Calculated properties

1. tetragonal GaAl₂P₂As (No. 119): PET-MAD-S 1.6 (machine-learned potential) frequency of the lowest Γ-point optical mode (negative values denote imaginary frequencies) 98.28 1/cm, Tr(κL)/3 at 300 K 45.41 W/mK, lattice contribution to the thermal conductivity normal to the c axis at 300 K 51.40 W/mK, Tr(κL)/3 at 300 K with zero isotopic mass variance 46.56 W/mK
2. cubic Na₂AuSn (No. 216): PET-OMAD-S (machine-learned potential) atomic volume 20.8 A^3/atom
3. Ba2BiTaO6 (R-3): r2SCAN crystal density 8.01 g cm⁻³, energy relative to the most stable decomposition products 10 meV per atom, cohesive energy (E_coh) 5.91 eV/atom
4. 8 nm layer of Al₂Ga₁₇In₁₇N₃₆:Ca: VASP (PBE+U) energy level above the valence-band maximum (VBM) 0.5296 eV, Eb (electron capture) 0.410 eV, log10 of the SRH recombination lifetime -4.70 s, log10(IQE) at J = 10 A cm⁻² 1.90 %
5. orthorhombic Si₂As₂O (No. 36): PBEsol crystal density 3.734 g cm⁻³, nearest-neighbor distance averaged over all atoms 1.944 Å, unit-cell parameter a 10.40 Å, lattice parameter b 6.312 Å, lattice constant c 6.017 Å, average nearest-neighbor distance at the 3-coordinate As site 2.373 Å
6. orthorhombic FeSeS (No. 18), 2:2 superlattice: RPBE (remark: doubtful) hole effective mass (harmonic mean over directions) 2.010 m0
7. rhombohedral Hf₂Zr₂GeO₁₀ (No. 166): PBEsol0 calculated minimum vertical band gap 4.641 eV
8. GaN, doped with 10^17.3 cm⁻³ Mg and 10^19 cm⁻³ In, grown at 1400 °C with anion share 1 and 10^0 bar of hydrogen, annealed at 850 °C: HSE (33% exact exchange) (remark: hydrogen from H2 or its compound with the anion, whichever gives it the lower chemical potential) acceptor ionization energy 0.461 eV
9. rhombohedral YCu₃Te₃ (No. 148): r2SCAN+rVV10 electron effective mass m* 0.66 m0
10. RbBi2F7 (C2/m): r2SCAN+rVV10 atomic volume 16.7 A^3/atom
11. orthorhombic CsSnBr3 (Pnma): HSE06 calculated Eg^dir 1.19 eV, calculated band gap in the presence of spin-orbit coupling 0.87 eV
12. Ag4CuI4Br (P21): r2SCAN electronic dielectric permittivity εel (r2SCAN meta-GGA) 4.80
13. BaPtBiF (P4/nmm): r2SCAN crystal density 9.60 g cm⁻³, energy relative to the most stable decomposition products 94 meV per atom, cohesive energy (E_coh) 4.63 eV/atom, N(EF) 0.38 per eV per atom
14. monoclinic Sr₂CN₂Cl₂(1 0 0) slab (No. 12), thickness t = 14.3 Å: HSE06@PBE surface IP 5.42 eV
15. α-ThSi2-type LaSi2 (I41/amd): PET-OMAD-S (machine-learned potential) (remark: without LO-TO splitting) maximum zone-center phonon frequency (no LO-TO splitting) 419 1/cm
16. PbBi2O4 (Cmc21): r2SCAN+rVV10 calculated bandgap energy 2.19 eV
17. chalcopyrite-type NaPN₂: PBEsol formation energy per atom -0.77 eV/atom
18. ZnTe grown at 925 °C (anion share 0.79) with Cu at a doping level of 10^16.7 cm⁻³: our DFT code (r2SCAN) decimal logarithm of the hole number density per cubic centimetre 18.92, acceptor ionization energy 0.0873 eV, log10 of the compensating charge density in e/cm³ 12.03, log10 concentration at the solubility limit (at./cm³) 20.52, supersaturation in energy terms -1.33 eV
19. CdGa2SiN4 (I-42m): HSE06 atomic volume 11.6 A^3/atom
20. tetragonal Pd₂GeSi (No. 123): PET-OMat-S (machine-learned potential) c11 174.0 GPa, c12 114.6 GPa, c13 82.70 GPa, c33 104.0 GPa, c44 -3.03 GPa
21. ScP2 (P21/c): r2SCAN crystal density 3.47 g cm⁻³, energy relative to the most stable decomposition products 84 meV per atom, cohesive energy (E_coh) 4.64 eV/atom, N(EF) 0.05 per eV per atom
22. Mn2SeS (I-42d): r2SCAN+rVV10 formation energy per atom -1.00 eV/atom
23. β-Si3N4 (P63/m): DD-r2SCANH calculated bandgap energy 6.97 eV [measured: Si3N4 (amorphous): band gap = 5.0 eV (298 K)]
24. Lu3AlN (Pm-3m): r2SCAN atomic volume 19.6 A^3/atom
25. tetragonal YFe₄Ge₂ (No. 136): r2SCAN crystal density 7.14 g cm⁻³, energy relative to the most stable decomposition products 69 meV per atom, cohesive energy (E_coh) 4.64 eV/atom, N(EF) 0.51 per eV per atom
26. monoclinic ScCrV₂O₆ (No. 15): PBE maximum local magnetic moment 2.52 μ_B, Js 0.70 T, energy by which FM order is favored over the best competing order 17 meV per magnetic atom
27. tetragonal NiAgCu₂ (No. 139): EAM (force field) frequency of the lowest Γ-point optical mode (negative values denote imaginary frequencies) 139.7 1/cm
28. tetragonal Cs₂WMn₂As₄ (No. 134): r2SCAN+rVV10 crystal density 5.39 g cm⁻³, cohesive energy (E_coh) 3.68 eV/atom, N(EF) 0.095 per eV per atom
29. orthorhombic Y₂CuSi₃ (No. 44): r2SCAN crystal density 4.82 g cm⁻³, cohesive energy (E_coh) 5.13 eV/atom, N(EF) 0.331 per eV per atom
30. monoclinic cesium trifluorostannate (CsSnF₃) (No. 9): r2SCAN+rVV10 net magnetic moment μ 0.00 μB per atom
31. tetragonal BaBi₂O₂F₄ (No. 139): HSE06 calculated bandgap energy 4.06 eV
32. cubic CsFeO₂: r2SCAN+U crystal density 4.71 g cm⁻³, energy relative to the most stable decomposition products 22 meV per atom